Task: estimate the r2SCAN result for TlCr3S5 (space group C2/m).
Answer: formation energy from the elements -0.99 eV/atom

Task: estimate the r2SCAN result for ScY8 (space group I4/mmm).
Answer: formation energy from the elements 0.08 eV/atom

Task: estimate the r2SCAN+rVV10 result for PaCs3Cl8 (space group I-42m).
Answer: formation energy from the elements -2.27 eV/atom

Task: estimate the r2SCAN result for NpMg3Rb2F12 (space group R-3m).
Answer: formation energy from the elements -3.68 eV/atom

Q: What does r2SCAN+U+rVV10 give for NiSnF6·6H2O (space group R-3)?
A: The formation energy from the elements is -1.57 eV/atom.

Task: estimate the r2SCAN result for magnesium metasilicate perovskite.
Answer: formation energy from the elements -2.87 eV/atom
Measurements on it find a formation enthalpy of -1445.1 kJ/mol (perovskite, 298.15 K).

Task: estimate the PBEsol result for La2GaAl2Pb (space group P-6m2).
Answer: formation energy from the elements -0.50 eV/atom

Q: What does LDA give for NbI5 (niobium(V) iodide) (space group P-1)?
A: The formation energy from the elements is -0.42 eV/atom.
Experiment gives NbI5 (phase not stated) a formation enthalpy of -270 kJ/mol (298 K).

Task: estimate the r2SCAN result for Hf3SiO8 (space group I-42m).
Answer: formation energy from the elements -3.57 eV/atom

Task: estimate the r2SCAN+U+rVV10 result for Ta2MnF12 (space group P-1).
Answer: formation energy from the elements -3.40 eV/atom

Q: What does r2SCAN give for Y2C2Te (space group C2/c)?
A: The formation energy from the elements is -0.92 eV/atom.

Task: estimate the r2SCAN result for Ga3SrSi (space group I4mm).
Answer: formation energy from the elements -0.38 eV/atom

Q: What does r2SCAN+SOC give for Pt2CuAu (space group I4/mmm)?
A: The formation energy from the elements is -0.02 eV/atom.

Q: What does LAK give for HfY4Si3O14 (space group R-3m) (remark: doubtful: it includes the strain energy of another functional's geometry)?
A: The formation energy from the elements is -3.50 eV/atom.

Task: estimate the optB88-vdW result for AuRb2Cs2Br3 (space group Cmmm) (remark: doubtful: it includes the strain energy of another functional's geometry).
Answer: formation energy from the elements -1.64 eV/atom

Q: What does r2SCAN+rVV10 give for NpCa2Cs2S6 (space group C2/m)?
A: The formation energy from the elements is -1.78 eV/atom.